Computed values

At the r2SCAN+rVV10 level, AuC3NH5Cl in No. 11 shows a field gradient Vzz (Cl) of 16.3 ×10²¹ V/m² and a field gradient's asymmetry (Cl) of 0.02. According to hybrid DFT (HSE06), the (110) surface of CrW4V5 in No. 123 (8.5 Å thick film) (remark: doubtful: it includes the strain energy of another functional's geometry) has a surface energy of 3.2 J/m². Measurements on Mn2Sb (P4/nmm) find a saturation magnetisation of 0.29 T (293 K). According to DFT (r2SCAN), Cu2Sb-type dimanganese antimonide has a magnetisation of 0.18 T and a spin polarisation at Fermi level of 52 %. At the r2SCAN+rVV10 level, SrCaI2Br2 in C2/m shows an energy above hull of 42 meV/atom, a cohesive energy of 3.77 eV/atom, a density of 3.82 g/cm³ and a formation energy with spin-orbit coupling of -2.090 eV/atom. According to r2SCAN shifted to the HSE06 gap, NaNdGa4S8 in Fddd has a refractive index at long wavelengths of 2.30, an electronic permittivity of 5.29, a refractive index at 589 nm of 2.40, a birefringence at long wavelengths of 0.131, a birefringence at 589 nm of 0.151 and a Abbe number of 18. According to r2SCAN+U, NiTeO2 in No. 166 has a states at Fermi level with spin-orbit coupling of 0.17 per eV per atom. According to hybrid DFT (HSE06), the (210) surface of RhVAs in No. 62 (terminated by As over V, from the bulk band edges) has a surface electron affinity of 4.1 eV. At the r2SCAN+rVV10 level, PaCe2Cs2S6 in No. 12 shows an energy above hull of 26 meV/atom, a cohesive energy of 5.30 eV/atom, a density of 4.36 g/cm³ and a formation energy with spin-orbit coupling of -2.064 eV/atom.